DFT results

formula; symmetry; theory; volume of the unit cell [Å³]; number of formula units Z
tetragonal Ir4Rh4Zn4Al3Ga; P-42m, tetragonal; PET-OMAD-S (machine-learned potential); 211.9; 1